{"compound": "monoclinic Zn4CdSe2Te3", "space_group": "Cm, #8", "method": "PET-OMAD-S (machine-learned potential)", "unit-cell volume [Å³]": 536.0, "number of formula units Z": 2, "volume per atom [Å³]": 26.80}
{"compound": "rhombohedral bismuth oxide (Bi2O3)", "space_group": "R-3c, #167", "method": "PBEsol+D3", "unit-cell volume (hexagonal axes, 30 atoms) [Å³]": 474.3, "volume per atom [Å³]": 15.81}
{"compound": "rhombohedral Ir7Lu3B2", "space_group": "R-3m, #166", "method": "r²SCAN", "cell volume (hexagonal axes, Z = 3) [Å³]": 551.2}
{"compound": "hexagonal RhCaP", "space_group": "P6_3/mmc, #194", "method": "r2SCAN+SOC", "unit cell volume (6 atoms) [Å³]": 116.9, "volume per atom [Å³]": 19.48}